derived from r²SCAN and from Eliashberg theory (on PBEsol's linear response) gives Re1 Tc3 in P-6m2, no. 187 a thermodynamic critical field at 0 K of 67 mT.
PBE predicts that TaB3 in R-3m has a volume of 9.0 Å³/atom.
GLLB-SC gives Al1 Ga1 P2 in P-4m2, no. 115 a hole mass (harmonic mean over directions) of 0.318 m_e.
PET-OMat-S (machine-learned potential) gives Ge1 Hf1 Ni1 in F-43m, no. 216 (remark: without LO-TO splitting) a highest zone-center phonon of 237 cm-1.
HSE06 gives Cl7 Cs1 S1 Zr1 in P1, no. 1 a theoretical least direct gap of 4.05 eV.
DD-r²SCANH with spin-orbit coupling predicts that LiBrCl2 in C2/m has an excess of the least direct gap over the band gap by DD-r2SCANH of 0.06 eV.
r²SCAN gives caustic soda (NaOH) in R3m, no. 160 a formation energy of -1.38 eV/atom. As measured, NaOH (rhombic, Cmcm) has a formation enthalpy of -425 kJ/mol (298 K).
r²SCAN+rVV10 gives GeBr·H2O in Cm, no. 8 a density-of-states mass of the electrons of 0.19 mₑ, an electron mass in the lightest direction of 0.03 mₑ, an electrons' distance to the next band at their edge of 1.86 eV, a density-of-states mass of the holes of 1.68 mₑ, a hole mass in the lightest direction of 0.43 mₑ and a holes' distance to the next band at their edge of 0.02 eV.
r²SCAN gives LiAuAs2I8 in C2 (remark: without LO-TO splitting) a highest zone-center phonon of 232 cm-1.
LDA predicts that LaSF in P4/nmm (+3% biaxial strain in the (001) plane, other dimensions held) has an energy relative to the unstrained cell of 23.85 meV/atom and a mean in-plane stress, positive in tension of 6.522 GPa.
r²SCAN gives KSrRuO4 in P4/nmm a density of 4.93 g/cm³, an energy above competing phases of -30 meV/atom and a cohesive energy of 4.84 eV/atom.
r²SCAN predicts that Ga1 In1 S2 in P-1, no. 2 has a formation energy of -0.69 eV/atom.